C₁₆H₄₀As₂N₂Se₆ (P1̄)
functional: r2SCAN+rVV10
energy above hull: 67 meV/atom
cohesive energy: 3.93 eV/atom
density: 2.13 g/cm³